First-principles data

intermetallic HfFeAl4 [Pmma, no. 51] / r2SCAN / states at the Fermi level 0.35 per eV per atom
intermetallic Cu3Ag [C2/m, no. 12] / r2SCAN / states at the Fermi level 0.29 per eV per atom
WCrP2 [Pmc21] / r2SCAN / states at the Fermi level 0.49 per eV per atom
ThS [Fm-3m] / r2SCAN / states at the Fermi level 0.63 per eV per atom
ErCdGa [P-62m] / r2SCAN / states at the Fermi level 0.12 per eV per atom
Mg3Ir2PtIn3 [P-62m] / r2SCAN / states at the Fermi level 0.42 per eV per atom
Ba2AgAu4In3 [P-4m2] / r2SCAN / states at the Fermi level 0.50 per eV per atom
potassium silver selenide (K3AgSe4) [Immm, no. 71] / r2SCAN+rVV10 / states at the Fermi level 0.47 per eV per atom